First-principles data

Sc2Nb2Fe2SiGe3 in Cm, +1.5% biaxial strain in the (100) plane; r²SCAN; longest Si–neighbour distance in the first coordination sphere 2.791 Å; perpendicular strain ε⊥ along the (100) normal -1.109 %
Sn3SiGe4 in Pmm2, at 6 GPa; r²SCAN; longest Si–neighbour distance in the first coordination sphere 2.527 Å; volume strain εV -8.036 %